Simulation summary

Compound  Symmetry  Method  Result
Ag2UF8  I4/mmm  hybrid DFT (HSE06)  conventional cell volume (22 atoms) 381.5 Å³
Nb3Cr3Ga2  Pmm2  DFT-PBE  unit cell volume (8 atoms) 119.9 Å³
InAg2  Fd-3m  r2SCAN+rVV10  volume of the conventional unit cell (Z = 8) 470.9 Å³; volume per atom 19.62 Å³
NbTiHfTe6  Cm  optB88-vdW  unit cell volume 545.8 Å³; number of formula units Z 2